Computed values

r2SCAN meta-GGA gives HfOs in Pm-3m a unit cell volume (Z = 1) of 34.14 Å³.
r2SCAN meta-GGA predicts that BiCaCs in P4/nmm has a conventional cell volume (6 atoms) of 273.4 Å³.